Simulation summary

r2SCAN meta-GGA run on NaPd3S4(310) surface in Pm-3n, no. 223 finished: WF = 4.83 eV
r2SCAN meta-GGA run on ThPt2Ge2 in P4/nmm finished: resistivity × MFP, worst axis = 35.2 ×10⁻¹⁶ Ω m²
r2SCAN meta-GGA run on KCd(NO2)3 in R3, no. 146 finished: heat of formation = -0.70 eV/atom
optB88-vdW run on V2Cr2C3 in C2/m, no. 12, +1.5% (001) biaxial strain finished: DOS near EF (about ±0.2 eV) = 0.704 states/eV per atom
r2SCAN meta-GGA run on MnRuAs2 in Pmn2_1, no. 31 finished: elastic constant C11 = 177 GPa, elastic constant C12 = 109 GPa, elastic constant C13 = 63.3 GPa, elastic constant C22 = 199 GPa, elastic constant C23 = 97.8 GPa, elastic constant C33 = 171 GPa
r2SCAN meta-GGA run on K2Tl2IrO6 in C2/m finished: mean K Bader volume = 19.3 Å³, mean Tl Bader volume = 18.3 Å³, mean Ir Bader volume = 11.8 Å³, mean O Bader volume = 14.3 Å³
r2SCAN with HSE06 band edges run on K2HfH6 in P-62m, no. 189, interstitial H, in equilibrium with the competing phases the host would decompose into finished: formation energy (charge +1, Fermi level at VBM) = -0.98 eV, formation energy (charge 0, Fermi level at VBM) = 2.32 eV, formation energy (charge -1, Fermi level at VBM) = 4.73 eV
r2SCAN meta-GGA run on SrZnOSe in P6_3mc, no. 186 (remark: signs depend on the cell's orientation) finished: second-harmonic generation coefficient d33 = -5.35 pm/V, second-harmonic generation coefficient d31 = -0.84 pm/V
r2SCAN meta-GGA run on Pt3Nb/a-Al2O3 gate stack (remark: a learned potential made the glass; this method failed a lab check: effective work function on HfO₂) finished: EWF = 4.902 eV
HSE06 hybrid DFT run on non-crystalline SiO (atomic ratio Si:O = 33.3:66.7), Mn substituting for Si, mean of the individual site values (remark: this method missed its lab check; a learned potential made the glass; HSE06 spreads holes too much in silica) finished: Et − EV, vertical transition -2 → -1 = 4.31 eV, energy separation from the vertical -2 → -1 level up to the conduction band edge = 3.19 eV
r2SCAN+rVV10 run on ordered Ba0.5Ca0.5As in P-6m2, no. 187, T = 300 K finished: lattice thermal conductivity κL of an individual 100 nm crystallite along the a axis = 2.9 W/m·K, b-axis κph within one 100 nm crystallite = 2.9 W/m·K, lattice contribution to the thermal conductivity along c within one grain of size 100 nm = 3.3 W/m·K
r2SCAN shifted to the HSE06 gap with spin–orbit coupling run on PbTh(AsO4)2 in C2/m finished: lowest photon energy with direct absorption coefficient α_dir ≥ 1 μm⁻¹ = 5.16 eV, calculated optical absorption onset relative to Eg = 0.01 eV, lowest photon energy with direct absorption coefficient α_dir ≥ 10 μm⁻¹ = 5.25 eV, α_dir(589 nm) = 0.00 per μm, ideal PCE at 0.5 μm absorber thickness (direct transitions only) = 0.0 %